| Compound | Symmetry | Theory | Result |
|---|---|---|---|
| FeAlGe | I4mm | DFT-r2SCAN | ratio of the second-greatest to the greatest of the three principal plasma energies 1; share of sunlight that a flat surface absorbs 51 %; transmittance of daylight through a film 200 nm thick 0.00 %; plasmonic quality −ε1/ε2 at 555 nm 0.00; reflectance at 555 nm 51 %; contrast of the reflectance between polarisations at 555 nm 2 points |
| Zr₄AlC₃ | P6₃/mmc | r²SCAN+rVV10 | ratio of the second-greatest to the greatest of the three principal plasma energies 1; share of sunlight that a flat surface absorbs 50 %; transmittance of daylight through a film 10 nm thick 28 %; plasmonic quality −ε1/ε2 at 633 nm 0.00; reflectance at 633 nm 50 %; contrast of the reflectance between polarisations at 633 nm 4 points |
| Sc₂PtGe | P2₁/m | DFT-r2SCAN | ratio of the second-greatest to the greatest of the three principal plasma energies 0.38; share of sunlight that a flat surface absorbs 45 %; transmittance of daylight through a film 10 nm thick 26 %; plasmonic quality −ε1/ε2 at 633 nm 0.00; reflectance at 633 nm 53 %; contrast of the reflectance between polarisations at 633 nm 8 points |
| Sc₄As₃Te | Cmmm | r²SCAN+rVV10 | ratio of the second-greatest to the greatest of the three principal plasma energies 0.95; share of sunlight that a flat surface absorbs 61 %; transmittance of daylight through a film 10 nm thick 38 %; plasmonic quality −ε1/ε2 at 1064 nm 0.00; reflectance at 1064 nm 33 %; contrast of the reflectance between polarisations at 1064 nm 3 points |
| Pd₅Hg₂In | I4/mmm | DFT-r2SCAN | ratio of the second-greatest to the greatest of the three principal plasma energies 0.84; share of sunlight that a flat surface absorbs 37 %; transmittance of daylight through a film 10 nm thick 30 %; plasmonic quality −ε1/ε2 at 633 nm 0.51; reflectance at 633 nm 63 %; contrast of the reflectance between polarisations at 633 nm 5 points |